First-principles data

compound	symmetry	case	method	remark	result
Bi3GaS6	Cmc21	Pm on Bi's site, site 8b at 0.19 0.4 0.07	r2SCAN+rVV10 with HSE06 band edges	further charges may be stable; Its formation energy is below zero at every Fermi level, so either the crystal takes up this defect in bulk, or a competing phase that would limit it isn't listed; 4f levels left out	charge-state transition level (+3/+2) referenced to the VBM 0.37 eV; charge-state transition level (+3/+2) under the CBM 1.77 eV; charge-state transition level (+2/0) referenced to the VBM 0.72 eV; charge-state transition level (+2/0) under the CBM 1.42 eV
BaSrZn	P4/nmm	-	r2SCAN+rVV10	-	exfoliation energy 46.1 meV/Å²; per-atom exfoliation energy 248 meV per atom; density of states D(EF) of the free-standing layer 0.71 per eV per atom; vacuum level shift ΔE_vac across the layer 0.17 eV; layer thickness z_max − z_min from atomic coordinates 3.75 Å
K2CeMgTe4	P2/m	-	HSE06	-	calculated VBM–CBM gap 1.31 eV
HfW2B3	Cmcm	-	r²SCAN	-	net magnetic moment μ 0.00 Bohr magnetons per atom
SrCa4Au2	P21/m	-	r²SCAN	-	gold 5d occupation number per atom 9.9; centre of gravity of the occupied Au 5d states with respect to the Fermi energy -4.81 eV
Ca2ZnO3	Cc	-	r²SCAN	without LO-TO splitting	maximum zone-center phonon frequency (no LO-TO splitting) 515 cm^-1
Ti3ZrO8	P-42m	-	HSE06	-	calculated VBM–CBM gap 4.10 eV
3R-WSe2	R3m	Ta_W center, growth conditions giving the lowest defect formation energy	r2SCAN+rVV10 with HSE06 band edges	-	formation energy (charge 0, Fermi level at VBM) 0.17 eV; formation energy (charge -1, Fermi level at VBM) 0.27 eV
V3Si2O8	Pc	-	r2SCAN+U	-	vibrational free energy F_vib at T = 50 K 87 meV per atom; vibrational free energy F_vib at T = 100 K 86 meV per atom; vibrational free energy F_vib at T = 200 K 81 meV per atom; vibrational free energy F_vib at T = 298 K 71 meV per atom; vibrational free energy F_vib at T = 600 K 6 meV per atom; vibrational free energy F_vib at T = 1000 K -133 meV per atom
In2AlP3	C2/m	-	HSE06	-	density of electronic states g(E) within roughly 0.2 eV on either side of the Fermi level 0.261 states/eV per atom
Ti3Zn7	C2/m	-	r²SCAN	-	stiffness coefficient c44 79.8 GPa; stiffness coefficient c55 37.1 GPa; stiffness coefficient c66 66.9 GPa; stiffness coefficient c15 10.6 GPa; stiffness coefficient c25 15.1 GPa; stiffness coefficient c35 -33.9 GPa
Cd5S2Se2Te	C2/m	-	OFR2	-	density of electronic states g(E) within roughly 0.2 eV on either side of the Fermi level 0.099 states/eV per atom